First-principles data

At the r²SCAN+rVV10 shifted to the HSE06 gap level, rhombohedral CsKLiBi [R3m] shows a n∞ of 2.86, a clamped-ion dielectric permittivity ε(∞) of 8.16, an index of refraction at 589 nm of 3.19, an optical birefringence (λ → ∞) of 0.128, a birefringence value (Δn) at λ = 589 nm of 0.591 and a lowest photon energy with direct absorption coefficient α_dir ≥ 1 μm⁻¹ of 0.53 eV.

At the HSE level, HfB2O5 [P21/c] shows a computed minimum vertical gap between the valence and conduction bands of 6.41 eV and a computed Eg^SOC of 6.27 eV.

According to r²SCAN+SOC, AgIn5Se4S4 [P-42m] (remark: The undoped crystal's own electrons and holes change the coefficient by 10 μV/K or more up to 10¹⁸ per cm³ at 600 K and up to 10¹⁹ at 900 K, and the second set's often at heavier doping and lower temperature too. Those values, of which some even have their sign reversed, hang on the gap, and on giving electrons and holes the same relaxation time. r2SCAN usually makes a gap too narrow. HSE06 gives these bands a gap of 1.21 eV) has a Seebeck coefficient α at 600 K without doping of -369 uV/K and a Seebeck coefficient α at 900 K without doping of -239 uV/K.

According to r²SCAN, MgTiCuIn [P4mm] has an average spin moment ms per Ti site including the moments it induces of 0.98 μB.

According to BEEF-vdW, tetragonal RhPtCu4 [P4/mmm] has a mean atomic volume of 13.3 Å³/atom.

According to PET-OMat-S (machine-learned potential), MnCo2Sn3 [Cmmm] (-1% biaxial strain in the (100) plane) has an E_strain of 2.422 meV per atom and a direction-averaged in-plane stress σip (positive for tension) of -2.140 GPa.

According to GGA-PBEsol, rhombohedral KRhSe2 [R3m] has a heat of formation of -0.73 eV per atom.

According to r²SCAN, tetragonal CaIrAl6 [P4/mmm] has a computed Eg^SOC of 0.00 eV.

According to r²SCAN+rVV10, triclinic C17H15ClO3S [P-1] has an energy above hull (E_hull) of 207 meV per atom, a cohesive energy of the solid of 5.01 eV per atom and a density of 1.56 g/cm^3.

At the r²SCAN level, monoclinic Sc4Co2Sn5 [P2/m] (remark: metallic, and in good metals electrons carry most of the heat) shows a bulk/shear modulus ratio of 1.66, a speed of sound (longitudinal) of 4.62 km/s, a transverse acoustic velocity of 2.67 km/s, an average sound velocity of 2.96 km/s, a Debye temperature (ΘD) of 322 K and a κ_min of 0.74 W/m·K.

According to HSE06+SOC, holes in the valence band of rhombohedral CuNbN2 [R-3m] has a maximum power factor per unit relaxation time (PF/τ) for Seebeck magnitudes ≥ 100 μV/K at 300 K of 4.1 ×10¹⁰ W/(m K² s).

According to r²SCAN, monoclinic LaMgNiN3 [C2/m] has a heat of formation of -0.59 eV per atom.

According to r²SCAN+rVV10, SbAsP2 [R3m] has an average atomic basin volume of antimony from Bader analysis of 27.6 Å³, an average atomic basin volume of arsenic from Bader analysis of 24.6 Å³ and an average atomic basin volume of phosphorus from Bader analysis of 18.8 Å³.

According to r²SCAN+D3(BJ)-ATM, substitutional chlorine on the nitrogen site (site 1 of 3) in trigonal HfZrCN [P3m1] (1 in 9) has an energy of substitution of 3.73 eV.

At the a dielectric-dependent hybrid+SOC level, the KxNa1−xTaO3 (x = 0.5)–AgTaO3 heterointerface, (001) orientation, at the in-plane lattice constant of GdScO3 (remark: this method failed a lab check: barrier for electrons) shows a band offset CBM(AgTaO3) − CBM(K0.5Na0.5TaO3) of 0.058 eV.

According to r²SCAN+rVV10, Al2Si5C5N2 [R3m] has a density of 3.24 g/cm^3, an E_hull (compound itself excluded from the hull) of 33 meV per atom and a cohesive energy of the solid of 6.37 eV per atom.